[r2SCAN] Zr5MnSi3 (P-62m): magnetic moment per formula unit = 0.00 μB
[PBEsol+SOC] PrY3Cu8P8 (I4mm) (remark: another spin order may be lower): magnetic moment per formula unit = 2.19 μB
[HSEsol] Zn16Ge15Sb32Te (P-4): magnetic moment per formula unit = 0.00 μB
[r²SCAN+rVV10] Sn2O3 (R-3): magnetic moment per formula unit = 0.00 μB
[r²SCAN+rVV10] Ra3BiBO3 (R3m): magnetic moment per formula unit = 0.00 μB
[r²SCAN+rVV10] cubic Hf3N4 (I-43d): magnetic moment per formula unit = 0.00 μB
[r²SCAN+rVV10] CaHg10TcTe4S8 (P1): magnetic moment per formula unit = 0.00 μB
[r²SCAN+rVV10] Bi23WTe24Se24 (P1) (remark: the magnetic order is undecided): magnetic moment per formula unit = 1.71 μB
[r2SCAN] La2IrCu3 (Fmmm): magnetic moment per formula unit = 0.00 μB
[r2SCAN] manganese tetraboride (Pnnm): magnetic moment per formula unit = 0.00 μB
[r2SCAN] MgZr4N5 (I4/m): magnetic moment per formula unit = 0.00 μB
[r²SCAN+rVV10] TiCrTa2O8 (Imm2) (remark: another spin order may be lower): magnetic moment per formula unit = 4.00 μB
[r²SCAN+U+rVV10] Li3Ni5O10 (P1): magnetic moment per formula unit = 0.00 μB
[r2SCAN] dimanganese trioxide (Im-3): magnetic moment per formula unit = 5.5 μB
[r²SCAN+U] Cs2PuBr4 (I4/mmm): magnetic moment per formula unit = 6.00 μB
[r2SCAN] MnPt5Ag2 (I4/mmm): magnetic moment per formula unit = 5.34 μB
[r²SCAN+D4] TiTeSe (P3m1): magnetic moment per formula unit = 0.00 μB
[HSE06] cubic MnZrF6 (Fm-3m) (remark: other calculations of this phase find no net moment): magnetic moment per formula unit = 5.00 μB
[PBEsol] NiTiO3 (R32) (remark: not the ground state): magnetic moment per formula unit = 2.0 μB
[r²SCAN+rVV10] Ag3PSe4 (Pmn21): magnetic moment per formula unit = 0.00 μB
[HSE03] HfTaTi2O8 (Cmmm) (remark: another spin order may be lower): magnetic moment per formula unit = 1.00 μB
[r2SCAN] Fe5CoRh2 (P4/mmm) (remark: another spin order may be lower): magnetic moment per formula unit = 18.65 μB
[r2SCAN] Ta3Al2C (P4132): magnetic moment per formula unit = 0.00 μB
[r2SCAN] Ta4B2C3 (P-6m2): magnetic moment per formula unit = 0.00 μB
[r2SCAN] chromium(IV) oxide (Pbca): magnetic moment per formula unit = 2.00 μB
[r2SCAN] CsCdAlTe3 (P2221): magnetic moment per formula unit = 0.00 μB
[r2SCAN] ZnB4S7 (C2): magnetic moment per formula unit = 0.00 μB
[HSE06] Tl2In2(PO4)2(SO4) (P212121): magnetic moment per formula unit = 0.00 μB
[r2SCAN] AcFeO6Cl (P312) (remark: another spin order may be lower): magnetic moment per formula unit = 2.00 μB
[r2SCAN] Ti3PdPt2 (Cmmm): magnetic moment per formula unit = 0.00 μB
[PBE] NaCaSbO3 (P63): magnetic moment per formula unit = 0.00 μB
[PBEsol] manganese(III) oxide hydroxide (Cm): magnetic moment per formula unit = 0.00 μB